Computed values

Formula & Space group & Functional & Energy above hull [meV/atom] & Cohesive energy [eV/atom] & States at Fermi level [per eV per atom] & Unenhanced Sommerfeld coefficient [mJ/(mol K²)] & Density [g/cm³] & Formation energy with spin-orbit coupling [eV/atom] \\
\hline
Hf1 Ru1 Si1 & P-62m, #189 & DFT-r2SCAN & 12 & 6.76 & 0.38 & 2.73 & 10.98 & -0.984 \\